YbFeIn2 [Cmcm] / MACE-MPA-0 (machine-learned potential) / volume of the conventional unit cell 366.8 Å³ / number of formula units Z 4
SnSiO₄ [C222₁, #20] / DFT-PBEsol / unit cell volume 387.5 Å³ / number of formula units Z 4
CBrN [Pmmn, #59] / r2SCAN+D3(BJ) / volume of the unit cell (6 atoms) 131.0 Å³
perovskite potassium zinc trifluoride / PBEsol, at 300 K with vibrations, on the crystal relaxed again in that / unit cell volume (Z = 1) 67.80 Å³
Ba₂SrHf₃O₉ [P4/mmm, #123] / DFT-PBEsol / cell volume V (Z = 1) 211.2 Å³
ZrSi₂CGe₂ [Imm2, #44] / DFT (LDA) / conventional cell volume (Z = 2) 225.3 Å³ / volume per atom 18.78 Å³
Pd₇CuAu [Cm, #8] / DFT-r2SCAN / unit cell volume (Z = 2) 267.5 Å³ / volume per atom 14.86 Å³
Cd₃Al₂GaAs₃Se₃ [Cm, #8] / OFR2 / unit-cell volume (Z = 2) 601.1 Å³ / volume per atom 25.05 Å³
ErRh₃Si₂ [P6₃/mmc, #194] / DFT-r2SCAN / cell volume 559.4 Å³ / number of formula units Z 6
Na₂LaAcTe₄ [P2/m, #10] / r2SCAN+rVV10 / unit cell volume (Z = 1) 281.8 Å³
Pt₄Sb [I4/m, #87] / DFT-PBEsol / conventional cell volume (Z = 2) 161.7 Å³
zinc hexathiohypodiphosphate (Zn₂P₂S₆) [R3̄, #148] / r2SCANh / unit-cell volume (hexagonal axes) 622.5 Å³ / number of formula units Z 3